{"formula": "NdInVN3", "sg": "Imm2", "xc": "r²SCAN", "volume of the unit cell [Å³]": 2036, "number of formula units Z": 24, "volume per atom [Å³]": 14.14}
{"formula": "NaMoO2", "sg": "R-3m", "xc": "LDA", "volume of the unit cell (hexagonal axes) [Å³]": 119.0, "number of formula units Z": 3}
{"formula": "Ag", "xc": "GFN1-xTB (tight binding)", "volume of the unit cell (4 atoms) [Å³]": 75.60, "volume per atom [Å³]": 18.90}
{"formula": "K4ZnAs2", "sg": "R-3m", "xc": "PBEsol", "volume of the unit cell (hexagonal axes, Z = 3) [Å³]": 748.4}
{"formula": "MoSSe", "sg": "Pmn21", "xc": "vdW-DF3-opt2", "volume of the unit cell [Å³]": 233.3, "number of formula units Z": 4}
{"formula": "MoAs4", "sg": "C2/c", "xc": "r²SCAN", "volume of the unit cell [Å³]": 395.8, "number of formula units Z": 4, "volume per atom [Å³]": 19.79}
{"formula": "AuSnSb", "sg": "R3", "xc": "r²SCAN", "volume of the unit cell (hexagonal axes) [Å³]": 687.4, "number of formula units Z": 9}
{"formula": "HfTa3Nb4", "sg": "Cmmm", "xc": "r²SCAN", "volume of the unit cell [Å³]": 295.6, "number of formula units Z": 2}